Computed values

[r2SCAN+rVV10] Cd2TeS (space group P-4m2): electron occupation of the 3p subshell per sulfur atom = 5.2, centre of gravity of the occupied S 3p states with respect to the top of the valence band = -2.57 eV
[DFT (r2SCAN)] Sc2CoRu (space group Fm-3m): electron occupation of the 3d subshell per scandium atom = 1.9, Sc 3d-band center vs. E_F (occupied states) = -1.83 eV, electron occupation of the 3d subshell per cobalt atom = 7.9, Co 3d-band center vs. E_F (occupied states) = -1.69 eV, electron occupation of the 4d subshell per ruthenium atom = 7.6, Ru 4d-band center vs. E_F (occupied states) = -1.91 eV
[DFT (r2SCAN)] ordered Zr0.5Ti0.5Au2 (space group P4/mmm): logarithmic derivative of the magnetic moment with respect to volume = 1.74, inverse volume compressibility = 157 GPa
[r2SCAN with HSE06 band edges] Li2TaNbO6 (space group R3), Ti_{Ta}: unpaired electron count at charge +3 = 0.00, unpaired electron count at charge +2 = 1, unpaired electron count at charge -1 = 0.00
[r2SCAN+rVV10] LiAgF4 (space group P21/c): theoretical bandgap energy = 1.59 eV
[r2SCAN+rVV10] SrB2Se6 (space group Cmce): magnitude of e²qQ/h at the B site = 0.281 MHz, frequency of the uppermost B NQR line = 0.159 MHz
[DFT (r2SCAN)] ordered Ba0.5Sr0.5O (space group R-3m): incompressibility = 83 GPa
[DFT (r2SCAN)] 2H-CuAlO2 (space group P6_3/mmc): per cent change in a-axis length for a unit-cell volume change of 1 per cent = 0.41, per cent change in c-axis length for a unit-cell volume change of 1 per cent = 0.18
[DFT (r2SCAN)] InGaSn5 (space group P4/mmm): theoretical band gap with SOC = 0.00 eV
[DFT (r2SCAN)] MgPt2Al5 (space group Immm): real dielectric function ε_1(633 nm) = -7.4, imaginary dielectric function ε_2(633 nm) = 21
[DFT (PBEsol)] CaLaZn(110) surface (space group I4mm), 7.6 Å film: surface formation energy = 0.77 J m-2
[DFT (LDA)] Cd2Al2S2Se3 (space group P-3m1), on the lattice of Mg2Al2S2Se3: lowest zone-center optical phonon frequency (negative if imaginary) = 38.29 cm-1